Simulation summary

Within PET-OMAD-S (machine-learned potential), LaIrAl5 (#123) is found to have a cell volume V (7 atoms) of 132.3 Å³.
Within DFT-PBE, Ba4Y3Pb4 (#111) is found to have a cell volume V of 452.6 Å³ and a number of atoms in the cell of 11.
Within PBE+D3, α-disodium tetraborate is found to have a cell volume V of 589.7 Å³ and a number of atoms in the cell of 52.
Within PET-OMat-S (machine-learned potential), Ir2CS (P63/mmc) is found to have a cell volume V of 105.9 Å³ and a number of atoms in the cell of 8.